PBEsol predicts that B11 TiAu (P4/nmm, #129) has a unit-cell volume (Z = 2) of 65.71 Å³. r²SCAN gives YZnGa (P-6m2, #187) a unit cell volume of 60.11 Å³, a number of atoms in the cell of 3 and a volume per atom of 20.04 Å³. r2SCAN+rVV10 predicts that La2NiAlO6 (R-3, #148) has a volume of the conventional unit cell (hexagonal axes) of 330.8 Å³ and a number of formula units Z of 3. AM05 gives ordered KBa1.5Sr1.5 (R3m, #160) a volume of the conventional unit cell (hexagonal axes) of 1337 Å³ and a number of atoms in the cell of 24. SevenNet-0+D3(BJ) (machine-learned potential) predicts that CsAg2Cl3 (Immm) has a cell volume of 334.6 Å³, a number of atoms in the cell of 12 and a volume per atom of 27.88 Å³. r²SCAN gives YZrRh2 (P4/mmm, #123) a volume of the unit cell (4 atoms) of 74.88 Å³. GFN1-xTB (tight binding) predicts that In3Ga2P2As3 (R3m) has a unit cell volume (hexagonal axes) of 758.9 Å³ and a number of atoms in the cell of 30. r²SCAN predicts that orthorhombic SiP has a unit cell volume (Z = 24) of 1047 Å³.